Calculated properties

When Cs5PbS4 [Pmmn] is calculated with r2SCAN+rVV10, the volume is 44 Å³/atom.
When ReHCl6 [P-1] is calculated with r2SCAN+rVV10, the mean electron mass is 2.30 m_e.
We ran DFT (r2SCAN) on VW4Ir5 [P4/mmm] and found that its log moment slope with log volume is 10.3 and its hydrostatic bulk modulus is 341 GPa.
When CsK2BSe3 [Pmmn] is calculated with r2SCAN+rVV10 shifted to the HSE06 gap, the onset of direct absorption at 1 per μm is 3.63 eV, the theoretical onset above band gap is 0.62 eV, the onset of direct absorption at 10 per μm is 4.15 eV, the direct absorption at 589 nm is 0.00 per μm and the efficiency of an ideal solar cell 0.5 μm thick by direct absorption is 0.7 %.
We ran r2SCAN+rVV10 on I4_1/amd ZrSiO4(100)/P6_3/mmc TlInS2(0001) and found that its work of separation is 0.219 J/m², its shortest distance across is 3.04 Å and its interface dipole is 0.0673 eV.
We ran DFT (r2SCAN) on NaAuUS3 [Cmcm] and found that its energy of formation is -1.3 eV/atom.
When Sb2TeSe2 [C2/m] is calculated with AMSET without the carriers' screening of phonons (r2SCAN's bands fitted to HSE06's, with spin-orbit coupling), the Seebeck coefficient with 10¹⁹ electrons per cm³ at 600 K by AMSET is -273 μV/K, the rate at which polar phonons scatter electrons in the pure crystal at 600 K is 88.7 per ps and the share of polar phonons in the pure crystal's scattering of electrons at 600 K is 92 %.
When Rb2SeCl6 [Fm-3m] (same cell size and shape as Rb2SnCl6) is calculated with HSE06+BSE, the binding energy of the lowest direct exciton is 1.149 eV and the energy of the lowest bright exciton is 2.672 eV.
We ran DFT (PBEsol) on a Ge atom occupying a Si lattice site (next to 1 Mo, 5 Si and 4 W) in HfW2MoSi8 [Fmmm] (on 1 of 16 sublattice sites) and found that its density of states within about 0.4 eV of the Fermi level is 0.292 states/eV per atom.
We ran DFT (r2SCAN) on RbYSiO4 [P2_1/m] and found that its hole mass (along b) is 1.6 m_e and its hole mass (along a) is 8.0 m_e.
We ran r2SCAN + SOC on BiMgO3 [P2_1/c] and found that its undoped conductivity over relaxation time (best conducting, 900 K) is 0.0011 ×10¹⁸ per Ω m s, its undoped conductivity over relaxation time (second, 900 K) is 0.00099 ×10¹⁸ per Ω m s and its undoped conductivity over relaxation time (third, 900 K) is 0.00019 ×10¹⁸ per Ω m s.
We ran DFT (r2SCAN) on the (011) face of Mg5Ag9 [Pmma] and found that its surface energy is 1.0 J/m2.
We ran r2SCAN+rVV10 on P213 PtAl(100) on I-43d Sc4C3(100) and found that its shortest distance across is 2.04 Å.
We ran r2SCAN+rVV10 on R-3m NaYS2(10-14)/Ia-3 La2O3(110) and found that its work of separation is 1.10 J/m², its shortest distance across is 2.17 Å and its interface dipole is 1.94 eV.
When CuZrF6 [I4/m] is calculated with rev-vdW-DF2, the net moment is 0.1 μB/atom.
We ran DFT (r2SCAN) on SrAlF6 [Fm-3m] and found that its energy of formation is -3.4 eV/atom.